HSE run on rhombohedral Tm3O4F in R-3m, temperature: 300 finished: lattice thermal conductivity in its best direction at 300 K by the Boltzmann equation in HSE06 = 3.10 W/(m K), mean lattice thermal conductivity with one isotope of each element at 300 K by the Boltzmann equation in HSE06 = 2.74 W/(m K), share of the heat-carrying phonons' scattering that is by four-phonon collisions at 300 K by the Boltzmann equation in HSE06 = 17.3 %, free path beyond which half of the heat is carried at 300 K by the Boltzmann equation in HSE06 = 7.2 nm, lattice thermal conductivity along a at 300 K by the Boltzmann equation in HSE06 = 3.10 W/(m K), lattice thermal conductivity along b at 300 K by the Boltzmann equation in HSE06 = 3.10 W/(m K)
r²SCAN run on orthorhombic La4Ru2Rh in Fdd2 finished: mean Bader basin volume (La) = 23.5 Å³, mean Bader basin volume (Ru) = 28.8 Å³, mean Bader basin volume (Rh) = 28.9 Å³
r²SCAN run on rhombohedral Y3Cu8Zn in R3m finished: bulk modulus = 100 GPa
r²SCAN run on orthorhombic PtSnO4 (0 1 0) surface in P2_12_12 finished: surface energy = 1.77 J/m2
r2SCAN+rVV10 run on orthorhombic TaSe2S in Cmcm finished: permittivity at 633 nm (ε1) = 4.9, permittivity at 633 nm (ε2) = 7.5
r2SCAN+U run on RbW3Cl9 in P-3 finished: field gradient Vzz (Rb) = 1.01 ×10²¹ V/m², field gradient's asymmetry (Rb) = 0.16, quadrupole coupling size (Rb) = 3.27 MHz, highest NQR line (Rb) = 1.64 MHz, field gradient Vzz (W) = -11.2 ×10²¹ V/m², field gradient's asymmetry (W) = 0.66
r²SCAN run on tetragonal La2IrPt3As4 in P-4m2 finished: nearest neighbours (Pt–As) = 2.49 Å, nearest neighbours (Ir–As) = 2.57 Å, nearest neighbours (La–Ir) = 3.31 Å
PET-MAD-S 1.6 (machine-learned potential) run on Y2Zr2O7 in C2/m finished: volume = 16.3 Å³/atom
r²SCAN run on tetragonal CuCrTeO6 in P4_2nm finished: volume = 10.3 Å³/atom
r²SCAN run on SrTm2O4 in Pnma, at 600 K finished: lattice thermal conductivity (a) = 2.2 W/(m K), lattice thermal conductivity (b) = 4.8 W/(m K), lattice thermal conductivity (c) = 2.1 W/(m K)
r2SCAN with HSE06 band edges run on hexagonal Y3CuGeSe7 in P6_3 finished: p type limit above valence band = 0.35 eV, n type limit below conduction band = 0.62 eV
r2SCAN+U run on Sr2CrRuO6 in C2/m finished: site moments (Cr) = 2.25 μB, site moments (Ru) = -1.45 μB